Q: What does HSE06 + spin-orbit coupling give for the InxAl1−xAs (x = 0.875)–In0.6875Al0.3125As0.875Sb0.125 heterointerface, pseudomorphic on GaSb(001)?
A: The Ec(second layer) - Ec(first layer) is 0.205 eV, the Ev(first layer) - Ev(second layer) is -0.0649 eV, the computed band gap Eg of the first layer is 0.448 eV and the computed band gap Eg of the second layer is 0.588 eV.

Q: What does a dielectric-dependent hybrid + spin-orbit coupling give for the β-AlGaO3–β-AlxIn1−xGaO3 (x = 0.75) heterointerface, pseudomorphic on β-Ga2O3(001)?
A: The Ec(second layer) - Ec(first layer) is -0.484 eV, the computed band gap Eg of the first layer is 6.04 eV and the computed band gap Eg of the second layer is 5.50 eV.

Task: estimate the HSE06 + spin-orbit coupling result for the Si1−xGex (x = 0.59375)–Si1−xGex (x = 0.96875) heterointerface, pseudomorphic on Ge(001).
Answer: Ec(second layer) - Ec(first layer) 0.239 eV, Ev(first layer) - Ev(second layer) -0.217 eV, computed band gap Eg of the first layer 0.710 eV and computed band gap Eg of the second layer 0.733 eV

Q: What does HSE06 + spin-orbit coupling give for In0.5625Al0.0625Ga0.375As/InP on InP(001)?
A: The Ec(second layer) - Ec(first layer) is 0.272 eV, the Ev(first layer) - Ev(second layer) is 0.421 eV, the computed band gap Eg of the first layer is 0.691 eV and the computed band gap Eg of the second layer is 1.38 eV.